Simulation summary

Formula & Space group & Case & Method & Result \\
\hline
CLiTl & No. 216 & - & PET-OMat-S+D3(BJ) (machine-learned potential) & lowest zone-centre optic mode frequency (negative when imaginary) 327.6 cm⁻¹ \\
InNOZn & No. 26 & at 300 K & r²SCAN & lattice thermal conductivity (κ_l) along [100] 17 W m⁻¹ K⁻¹; κ_ph ∥ b 14 W m⁻¹ K⁻¹; c-axis lattice thermal conductivity 18 W m⁻¹ K⁻¹ \\
Au5InPd6 & No. 71 & - & r²SCAN & ⟨V_Bader⟩(Pd) 15.6 Å³; ⟨V_Bader⟩(Au) 17.7 Å³; ⟨V_Bader⟩(In) 14.4 Å³ \\
Si2Se3S & Cm & P on Si's site, in the growth that favours it most & r2SCAN+rVV10 with HSE06 band edges & defect formation energy of the +1 charge state for E_F at the valence band edge -0.37 eV; defect formation energy of the 0 charge state for E_F at the valence band edge 1.01 eV; defect formation energy of the -1 charge state for E_F at the valence band edge 2.92 eV \\